First-principles data

Sc6MoBi2 [P-62m] / r²SCAN / unit cell volume 213.2 Å³ / number of atoms in the cell 9
MnRu [Pnma] / r²SCAN / unit cell volume (8 atoms) 107.7 Å³
WRh6Sb [P4/mmm] / r²SCAN / unit cell volume (Z = 1) 116.9 Å³
ScZnNiIn [F-43m] / HSE / unit cell volume 262.5 Å³ / number of formula units Z 4
KGeBr3 [P213] / r2SCAN+rVV10 / unit cell volume (20 atoms) 724.0 Å³ / volume per atom 36.20 Å³
K2NaCaCl5 [Cmc21] / r2SCAN+rVV10 / unit cell volume (36 atoms) 982.1 Å³
MnHfBr6 [R-3] / PET-OMat-S (machine-learned potential) / unit cell volume (hexagonal axes, Z = 3) 721.5 Å³
Zr2C [P-31m] / PET-OMAD-S (machine-learned potential) / unit cell volume (9 atoms) 147.7 Å³